{"compound": "beta-HfB2O5", "method": "derived from the RPA on formation and cohesion (on r2SCAN's orbitals)", "RPA-calculated energy of formation per atom of oxygen [eV]": -4.89}